Calculations on Sr2AuP in R3m with HSE06 yield a theoretical smallest direct band-gap energy Eg,dir of 0.97 eV, a theoretical band gap with SOC of 0.78 eV and a theoretical smallest same-k valence-to-conduction gap with SOC of 0.93 eV. Calculations on SmCo2In in Pmma with r2SCAN yield a percent change in lattice parameter a per 1% change in volume of 0.40, a percent change in lattice parameter b per 1% change in volume of 0.18 and a percent c-axis strain at 1% volumetric strain of 0.42. Calculations on the (311) face of cubic Laves phase YNi2 (half a layer of Ni termination above Y) with r2SCAN yield an E_vac − EF of 3.4 eV. With r2SCAN, we obtain for Sr2Cu2US5 in C2/m an occupied S 3p band center relative to the valence band maximum of -3.40 eV. With r2SCAN, we obtain for Sc2ZrN in Immm a width of the hyperbolic frequency range of 0.00 eV and an average interband ε₂ between 800 and 2500 nm of 22. With r²SCAN+SOC, we obtain for tungsten replacing vanadium (W_V) in L12 VIr3 (substituted fraction x = 1/8) a density of electronic states g(E) within roughly 0.4 eV on either side of the Fermi level of 0.616 states/eV per atom. With r2SCAN, we obtain for Hf3Fe2Au in P4/mmm an antiferromagnetic ordering temperature of 564 K, a mean-field transition temperature TMF of 726 K and an asymptotic Curie temperature of 617 K. With r2SCAN, we obtain for BaSrSn in Pnma a r2SCAN band gap without spin-orbit coupling of 0.32 eV. With r²SCAN+rVV10 with independent particles and HSE06's gap, where absorption reaches 1 per μm, we obtain for ZrSeS in P3m1 (based on the r²SCAN-rVV10 crystal structure) (remark: by direct transitions alone, 0.73 eV above the indirect gap) a theoretical optical band gap of 2.05 eV. In the lab, ZrSeS (P-3m1) shows a band gap of 1.46 eV (single crystal, n-type, approximate). With r2SCAN, we obtain for AgCuF6 in P312 (remark: without LO-TO splitting) a highest phonon wavenumber at q = 0 (without LO–TO splitting) of 489 cm⁻¹. With r²SCAN+U, at the ground state's structure, we obtain for La2SiO4Se in Pbcm an estimated EC − E_5d(Ce³⁺) of 0.61 eV. With r2SCAN, we obtain for La2FePt3Si4 in P-4m2 a N_5d(EF) of La in states/(eV·La atom) of 0.51, a N_4f(EF) of La in states/(eV·La atom) of 0.067, a N_3d(EF) of Fe in states/(eV·Fe atom) of 0.85, a N_5d(EF) of Pt in states/(eV·Pt atom) of 0.18 and a N_3p(EF) of Si in states/(eV·Si atom) of 0.27. With r²SCAN+U, we obtain for K2CuFeCl6 in Fm-3m a cell volume per atom of 23 Å^3/atom. With r2SCAN, we obtain for CrPt9Ga2 in P4/mmm a Cr local moment of 3.05 Bohr magnetons. Calculations on Ba2Au4SnGe3 in P-4m2 with r2SCAN yield a CIE 1976 lightness of 74, an a* (CIELAB colour) of 1, a b* coordinate in CIELAB colour space of 0.00 and a C* value in CIELAB color space of 1. Calculations on Cu4Au3 in I4/mmm with r2SCAN yield a real part of the dielectric constant at a wavelength of 633 nm of -12 and an optical dielectric constant (imaginary part, 633 nm) of 7.7.